Computed values

Crystal, Symmetry, Theory, Result
Nb₂Te₃, P6₃/mmc, r2SCAN+rVV10, unit cell volume (Z = 2) 249.5 Å³
Al₄Pt₄Ni₄Ca, I4/mmm, PBE, unit cell volume 377.8 Å³; number of atoms in the cell 26; volume per atom 14.53 Å³
Al₅Ni₂PtRu₂, P4/mmm, r2SCAN, cell volume V 129.3 Å³; number of atoms in the cell 10
Zn₅Mg, R32, optPBE-vdW, cell volume (hexagonal axes) 294.8 Å³; number of formula units Z 3
Ni₄MnGe, C2/m, r2SCAN, volume of the conventional unit cell (12 atoms) 136.3 Å³
CoSb₂Se₄, C2/m, r2SCAN+rVV10, volume of the unit cell 702.0 Å³; number of atoms in the cell 28
Hf4Cr4Si7, I4/mmm, r2SCAN, unit cell volume (Z = 4) 892.2 Å³
Hf₃SiO₈, P4̄3m, r2SCAN+rVV10, unit cell volume 124.1 Å³; number of formula units Z 1; volume per atom 10.34 Å³